Simulation summary

| Crystal | Symmetry | Case | Theory | Result |
|---|---|---|---|---|
| BeZn2Te3 (beryllium zinc telluride) | P3m1 | under 2 GPa pressure | PET-MAD-S 1.6+D3(BJ) (machine-learned potential) | lowest zone-centre optic mode frequency (negative when imaginary) 42.23 cm⁻¹ |
| BaBi2O5 | Cmcm | - | HSE06 with spin–orbit coupling | undoped electrical conductivity over relaxation time at 300 K 4.2 ×10¹⁸ per Ω m s; undoped electrical conductivity over relaxation time at 600 K 8.9 ×10¹⁸ per Ω m s; undoped electrical conductivity over relaxation time at 900 K 15 ×10¹⁸ per Ω m s |
| Y2OS2 | P21/c | N atom occupying a S lattice site, atomic position 4e: 0.42, 0.22, 0.47 | r2SCAN with HSE06 band edges | full width at half maximum of the emission band at 300 K for electron capture at charge 0 0.57 eV |
| BaVAs2O8 | P21/c | temperature: 300 K | r2SCAN+U | median MFP of heat-carrying phonons 8.7 nm; thermal-conductivity-weighted median phonon group velocity 1.9 km s⁻¹; median phonon lifetime (heat-carrying modes) 5.2 ps |
| La(OH)Se | P21/m | - | r2SCAN shifted to the HSE06 gap | zero-frequency electronic refractive index 2.21; optical permittivity ε_opt 4.87; real refractive index (589 nm) 2.32; optical birefringence (λ → ∞) 0.233; birefringence (λ = 589 nm) 0.292; Abbe number (νd) 14 |
| LiPaSb2S6 | R3 | 121Sb Mössbauer spectrum | r2SCAN+rVV10 | site-averaged isomer shift δIS (rel. to InSb) -6.89 mm/s |
| ordered Rb1.25Li0.75O | P-43m | - | r2SCAN meta-GGA | heat of formation -1.00 eV/atom |
| Mn4Fe10O21 (manganese iron oxide) | C2/c | - | r2SCAN+U | volume per atom 10.2 Å³/atom |